## B2 PdBe (space group Pm-3m, #221)
PET-OMAD-S (machine-learned potential) results
average linear thermal expansion coefficient at room temperature: 11.77 10⁻⁶/K
Gruneisen gamma at room temperature: 1.912
isobaric heat capacity at room temperature: 43.40 J/(mol K)
298.15 K entropy: 48.40 J/(mol K)

## theta-Al<sub>2</sub>Cu (space group I4/mcm, #140), P = 1.5 GPa
PET-OMAD-S (machine-learned potential) results
298.15 K entropy: 85.71 J/(mol K)

## IrSi2 (space group Fm-3m)
a learned potential, harmonic, on a structure that the potential relaxed and DFT didn't results
upper-to-lower edge frequency ratio of the lowest phonon band gap (machine-learning potential, 1 if no gap): 1.37
zero-point vibrational energy (ZPVE) from a machine-learning interatomic potential: 44.5 meV per atom
vibrational entropy at 298 K by a learned potential: 81.0 J/(mol K)

## TiTcRuSb (space group F-43m, #216), element: Sb
a learned potential, harmonic, on a structure that the potential relaxed and DFT didn't results
upper-to-lower edge frequency ratio of the lowest phonon band gap (machine-learning potential, 1 if no gap): 1
zero-point vibrational energy (ZPVE) from a machine-learning interatomic potential: 37.4 meV per atom
vibrational entropy at 298 K by a learned potential: 111.2 J/(mol K)
MLIP-predicted mean antimony phonon frequency: 175 cm⁻¹
1D u<sub>rms</sub> (Sb, 298 K, ML potential): 0.054 Å

## Li4SeBr2 (space group R3m)
r2SCAN+D4, harmonic results
ratio of upper to lower edge energy of the lowest-energy phonon gap with the r2SCAN meta-GGA (taken as 1 if gapless): 1.26
vibrational zero-point energy at the r²SCAN level: 39.6 meV per atom
vib. entropy (298 K, r2SCAN): 221.2 J/(mol K)

## YTe (space group P-6m2)
PBEsol results
minimum optical phonon frequency ω<sub>min</sub> at the Γ point (imaginary modes negative): 161.1 cm⁻¹
average linear thermal expansion coefficient at room temperature: 11.04 10⁻⁶/K
in-plane (⊥ c) coefficient of linear thermal expansion at room temperature: 11.20 10⁻⁶/K
linear thermal expansion coefficient parallel to the c axis at room temperature: 10.73 10⁻⁶/K
Gruneisen gamma at room temperature: 1.465
isobaric heat capacity at room temperature: 50.72 J/(mol K)

## ThBi (space group Fm-3m, #225)
PBEsol, harmonic, at constant volume results
constant-volume heat capacity at 298 K (PBEsol, harmonic approximation): 49.0 J/(mol K)

## Li<sub>4</sub>OI<sub>2</sub> (space group I4/mmm, #139)
PET-MAD, harmonic (on a structure that the potential relaxed and DFT didn't) results
upper-to-lower edge frequency ratio of the lowest phonon band gap (machine-learning potential, 1 if no gap): 1.23
zero-point vibrational energy (ZPVE) from a machine-learning interatomic potential: 45.3 meV per atom
vibrational entropy at 298 K by a learned potential: 203.0 J/(mol K)
constant-volume heat capacity C<sub>V</sub> at 298 K (MLIP, harmonic approximation): 151.2 J/(mol K)